Computed values

In₂AlN₃ (space group #164) (under +1.5% shear between [0001] and [112̄0]) was studied in DFT-PBEsol, where its lowest optical phonon at the zone centre (negative if imaginary) equals 110.8 cm⁻¹, its mean lattice thermal conductivity at 300 K equals 7.498 W/(m K), its lattice thermal conductivity across the c axis at 300 K equals 7.545 W/(m K), its lattice thermal conductivity along the c axis at 300 K equals 7.402 W/(m K) and its mean lattice thermal conductivity at 300 K with a single isotope of each element equals 7.502 W/(m K).
Within MACE-MPA-0 (machine-learned potential), B4 ZnO (under uniaxial strain of +0.75% in the [0001] direction) is found to have a lowest optical phonon at the zone centre (negative if imaginary) of 92.83 cm⁻¹.
Within PET-OMAD-S (machine-learned potential), BNO4 (space group I-4) is found to have a lowest optical phonon at the zone centre (negative if imaginary) of 294.2 cm⁻¹, a mean lattice thermal conductivity at 300 K of 75.75 W/(m K), a lattice thermal conductivity across the c axis at 300 K of 75.94 W/(m K), a lattice thermal conductivity along the c axis at 300 K of 75.37 W/(m K) and a mean lattice thermal conductivity at 300 K with a single isotope of each element of 76.47 W/(m K).
RhNiTi₂ (space group #123) was studied in MACE-MPA-0 (machine-learned potential), where its lowest optical phonon at the zone centre (negative if imaginary) equals 67.69 cm⁻¹.
hcp Ag (space group #194) (at 3 GPa) was studied in DFT-PBEsol, where its lowest optical phonon at the zone centre (negative if imaginary) equals 72.45 cm⁻¹, its resistivity from phonons at 300 K (in the basal plane) equals 1.842 μΩ cm, its resistivity from phonons at 300 K (along c) equals 1.775 μΩ cm, its electron-phonon coupling constant λ equals 0.136 and its electrons' mean free path at 300 K equals 47.53 nm. Measurements on Ag (Fm-3m) at ambient pressure find a resistivity of 1.59 μΩ cm (DC) and an electron–phonon coupling constant of 0.13 (recommended thermodynamic lambda). Measurements on Ag (fcc, Fm-3m) at ambient pressure find a resistivity of 1.6 μΩ cm (293 K).
Within PW91, InAlO3 (space group R3m) is found to have a lowest optical phonon at the zone centre (negative if imaginary) of 177.6 cm⁻¹.
AuPd₂InSn₂ (space group #164) was studied in DFT-PBEsol, where its lowest optical phonon at the zone centre (negative if imaginary) equals 47.32 cm⁻¹.
Within PET-MAD-S 1.6 (machine-learned potential), BaSn₂Sb₂ (space group #164) is found to have a lowest optical phonon at the zone centre (negative if imaginary) of 46.26 cm⁻¹.
Hf₂Au (space group #139) ((001) biaxial strain, ε = -1.5%) was studied in DFT-PBEsol, where its lowest optical phonon at the zone centre (negative if imaginary) equals 88.79 cm⁻¹.
Within PET-MAD-S 1.6 (machine-learned potential), Ti₂N (space group #166) is found to have a lowest optical phonon at the zone centre (negative if imaginary) of 232.9 cm⁻¹.
Within DFT-PBEsol, rock-salt NaCl (space group Fm-3m) (+1.5% biaxial strain in the (001) plane, other dimensions held) (remark: doubtful) is found to have a lowest optical phonon at the zone centre (negative if imaginary) of 150.2 cm⁻¹.
CsNaS (space group #129) (at 1.5 GPa) was studied in DFT-PBEsol, where its lowest optical phonon at the zone centre (negative if imaginary) equals 59.31 cm⁻¹, its mean lattice thermal conductivity at 300 K equals 1.925 W/(m K), its lattice thermal conductivity across the c axis at 300 K equals 2.096 W/(m K), its lattice thermal conductivity along the c axis at 300 K equals 1.583 W/(m K) and its mean lattice thermal conductivity at 300 K with a single isotope of each element equals 1.926 W/(m K).
Within PET-OMat-S (machine-learned potential), Hf2ZrCN2 (space group P3m1) is found to have a lowest optical phonon at the zone centre (negative if imaginary) of 93.10 cm⁻¹.
GeSi₇ (space group #25) was studied in DFT-r2SCAN, where its lowest optical phonon at the zone centre (negative if imaginary) equals 116.2 cm⁻¹.
InTaS2Se2 (space group Pm) (+1% biaxial strain in the (100) plane, other dimensions held) was studied in PBE+D3(BJ), where its lowest optical phonon at the zone centre (negative if imaginary) equals -83.00 cm⁻¹.
Within DFT-r2SCAN, ScInN₂ (space group #166) is found to have a lowest optical phonon at the zone centre (negative if imaginary) of 136.4 cm⁻¹.